Computed values

| formula | space group | method | ETS for NH3 dissociation (relaxed and evaluated with an ML potential) [eV] | MLIP molecular adsorption energy of NH3 (MLIP-relaxed structures) [eV] | E_ads(dissociated NH3, adjacent fragments, MLIP//MLIP) [eV] |
|---|---|---|---|---|---|
| LaNiIn2(010) surface | No. 63 | PET-MAD | -0.10 | -0.83 | -1.29 |